C2CrIn2V3 [P3m1]; DFT-r2SCAN; energy above hull 65 meV/atom; cohesive energy 5.02 eV/atom; states at Fermi level 0.39 per eV per atom; unenhanced Sommerfeld coefficient 7.36 mJ/(mol K²); density 7.10 g/cm³
Ge2PtRhSr [I-4m2]; DFT-r2SCAN; energy above hull 52 meV/atom; cohesive energy 4.94 eV/atom; states at Fermi level 0.69 per eV per atom; unenhanced Sommerfeld coefficient 8.10 mJ/(mol K²); density 9.14 g/cm³; formation energy with spin-orbit coupling -0.792 eV/atom
Mn6Mo2P3 [Pmmn]; DFT-r2SCAN; energy above hull 33 meV/atom; cohesive energy 4.13 eV/atom; states at Fermi level 0.58 per eV per atom; unenhanced Sommerfeld coefficient 15.0 mJ/(mol K²); density 7.27 g/cm³
Co2Al2Si [P-3m1]; DFT-r2SCAN; energy above hull 31 meV/atom; cohesive energy 4.71 eV/atom; states at Fermi level 0.59 per eV per atom; unenhanced Sommerfeld coefficient 6.95 mJ/(mol K²); density 5.24 g/cm³